Computed values

r²SCAN+rVV10 predicts that BaInBi₂ in C2/c has a formation energy of -0.60 eV/atom.
HSE06 hybrid DFT gives ZrRhP in Pnma a formation energy of -1.55 eV/atom.
PET-OMAD-S+D3(BJ) (machine-learned potential) predicts that In₂SeSH₂ in P1 ((1+1) SL) (remark: doubtful: it relaxed to a cell whose proportions differ from the given one's by over 8%) has a formation energy of -0.31 eV/atom.
r²SCAN+rVV10 predicts that Na3PdH5 in P4/mbm has a formation energy of -0.29 eV/atom.
DFT (PBEsol) predicts that Mg₃SiO in Imma has a formation energy of -1.07 eV/atom.
rev-vdW-DF2 gives Zr₂PdGe in P4/mmm a formation energy of -0.59 eV/atom.
HSE06 hybrid DFT gives IrPTe in P213 a formation energy of -0.70 eV/atom.
r²SCANh gives SrGa₂As₂O in P6₃mc a formation energy of -1.36 eV/atom.
r2SCAN meta-GGA gives CrRu in Pmma a formation energy of 0.13 eV/atom.
r2SCAN meta-GGA predicts that YAg₆Sn₆ in Immm has a formation energy of -0.05 eV/atom.
MS2 gives YNi₂B₂C in I4/mmm a formation energy of -0.45 eV/atom.
MACE-MPA-0 (machine-learned potential) gives LaInBi2 in P6/mmm a formation energy of -0.50 eV/atom.
r2SCAN meta-GGA gives CaSc₂Ga₆ in P6/mmm a formation energy of -0.56 eV/atom.
HSE06 hybrid DFT gives Ca₂Sn₃PbTe₆ in C2 a formation energy of -0.81 eV/atom.
r2SCAN meta-GGA gives MgInSi in Cmcm a formation energy of 0.07 eV/atom.
r²SCAN+U gives Ra2CeReO6 in Fm-3m a formation energy of -2.91 eV/atom.